Simulation summary

Zn28.8Ga9.2In7.8O54.2 glass was studied in r2SCAN (remark: a learned potential made the glass), where its static dielectric constant equals 12.448.
Within r2SCAN, amorphous Ge28Sb7Si6Te59 (remark: a learned potential made the glass) is found to have a static dielectric constant of 26.518.
Ta17.1Zr7.9Al6.6O68.4 glass was studied in r2SCAN (remark: a learned potential made the glass), where its static dielectric constant equals 16.072.
amorphous Si89Ca11 oxide was studied in r2SCAN (remark: a learned potential made the glass), where its static dielectric constant equals 5.01.
amorphous Hf58La35Y7 oxide was studied in r2SCAN (remark: a learned potential made the glass), where its static dielectric constant equals 21.464.
Within r2SCAN, Hf11.4Ta10.4Si9.8O68.4 glass (remark: a learned potential made the glass) is found to have a static dielectric constant of 11.493.
amorphous As22Ge15Se44Te19 was studied in r2SCAN (remark: a learned potential made the glass), where its static dielectric constant equals 12.070.
In21.9Sn9.8Zn5.5Ga2O60.9 glass was studied in r2SCAN (remark: a learned potential made the glass), where its static dielectric constant equals 15.653.
Within r2SCAN, Ta25.4Nb3.1O71.4 glass (remark: a learned potential made the glass) is found to have a static dielectric constant of 19.364.
Si–Al–O–N glass (23.9 at.% Si, 14.6 at.% Al, 44.9 at.% O and 16.6 at.% N) was studied in r2SCAN (remark: a learned potential made the glass), where its static dielectric constant equals 7.200.
amorphous Zn77Al16Sn7 oxide was studied in r2SCAN (remark: a learned potential made the glass), where its static dielectric constant equals 12.553.
amorphous Si33Ge32S35 was studied in r2SCAN (remark: a learned potential made the glass), where its static dielectric constant equals 12.458.
Within r2SCAN, In31.2W5.5O63.3 glass (remark: a learned potential made the glass) is found to have a static dielectric constant of 17.772.
Within r2SCAN, Zn27.7Sn14.9O57.4 glass (remark: a learned potential made the glass) is found to have a static dielectric constant of 13.779.
amorphous Ge37S38Te25 was studied in r2SCAN (remark: a learned potential made the glass), where its static dielectric constant equals 13.340.
Within r2SCAN, Si31Ca3.4O65.5 glass (remark: a learned potential made the glass) is found to have a static dielectric constant of 4.660.